YNi2Si (Pnma) was studied in r2SCAN, where its closest Ni–Si contact distance equals 2.35 Å and its closest Y–Ni contact distance equals 2.78 Å.
Within r²SCAN+rVV10, the (001) surface of Cd2Sn2SbP3 (C2) (ending in half a plane of Sb over Cd) is found to have an averaged surface energy E_surf of 0.67 J/m^2, an energy of the lowest unoccupied surface state below the CBM of 0.12 eV and a mean surface stress (fxx + fyy)/2 (tension positive) of 1.9 N/m.
Within TASK, magnesium metasilicate post-perovskite is found to have a theoretical direct band gap of 7.610 eV. In experiments on MgSiO3 (enstatite, Pbca), the band gap is 8.8 eV (300 K, normal-incidence specular reflectance).
NaRh2(P2O7)2 (#2) was studied in r2SCAN, where its electric field gradient Vzz at Na equals -1.82 ×10²¹ V/m², its EFG asymmetry parameter η at the Na site equals 0.37, its size of the Na NMR quadrupolar coupling CQ equals 4.58 MHz and its highest-frequency Na NQR line equals 2.34 MHz.
a-Ta0.48Ti0.27La0.25O2.12 was studied in r²SCAN+rVV10 (remark: a learned potential made the glass), where its harmonic lattice specific heat CV at 500 K equals 0.410 J g⁻¹ K⁻¹ and its harmonic lattice specific heat CV at 600 K equals 0.424 J g⁻¹ K⁻¹.
bismuth gallium aluminum sulfide (BiGaAl2S6) (#15) was studied in r²SCAN+rVV10, where its energy above hull (E_hull) equals 82 meV per atom, its E_coh per atom equals 4.02 eV per atom, its crystal density equals 3.57 g cm⁻³ and its DFT+SOC formation energy equals -0.835 eV per atom.
Within r2SCAN, Ru2ZnGe (Fm-3m) is found to have a plasma frequency ωp of 6.88 eV, an rms band velocity at the Fermi level of 5.26 ×10⁵ m/s, a λ × ρ0 of 6.38 ×10⁻¹⁶ Ω m² and a spin polarization of the current of -5 %.
Within r2SCAN, CsLiMoO4 (cesium lithium molybdate) (#173) is found to have a formation energy from the elements of -2.32 eV per atom.